DFT results

Within DFT (r2SCAN), AuPSe in R-3 is found to have an energy of formation of -0.06 eV/atom.
Sc₂TcAl in Fm3̄m, No. 225 was studied in DFT (r2SCAN), where its energy of formation equals -0.40 eV/atom.
Within DFT-PBE, AgLaOTe in P4/nmm, No. 129 is found to have an energy of formation of -1.90 eV/atom.
BeAs₂ in I4₁22, No. 98 was studied in r2SCAN+rVV10, where its energy of formation equals 0.01 eV/atom.
Rb₆C₃₆ClF₅ in Pm, No. 6 (treated as non-magnetic) was studied in r2SCAN+rVV10, where its energy of formation equals -0.68 eV/atom.
Within DFT (r2SCAN), NaGaF4 in Cmc21 is found to have an energy of formation of -2.97 eV/atom.
Measurements on PtS2 (P-3m1) find a formation enthalpy of -0.3759 eV/atom. Within DFT (r2SCAN), platinum disulfide (PtS₂) in Pnnm, No. 58 is found to have an energy of formation of -0.20 eV/atom.
Y₅GaGe₂ in Cmcm, No. 63 was studied in DFT (r2SCAN), where its energy of formation equals -0.82 eV/atom.
Within r2SCAN+rVV10, Al3V(OH)12 in P1 is found to have an energy of formation of -1.86 eV/atom.
Within DFT (r2SCAN), Ca2WO5 in C2/c is found to have an energy of formation of -2.95 eV/atom.
NiMnPo₂O₆ in R3, No. 146 was studied in r2SCAN+U, where its energy of formation equals -1.32 eV/atom.
Within DFT (r2SCAN), KTcO3 in Pm-3m is found to have an energy of formation of -1.80 eV/atom.